Computed values

orthorhombic AgIO₂F₂ (Cmcm) was studied in r²SCAN+rVV10, where its E_hull equals 0.0 meV per atom, its cohesive energy equals 2.94 eV per atom, its calculated density equals 5.20 g/cc and its energy of formation including the spin-orbit interaction equals -0.912 eV per atom.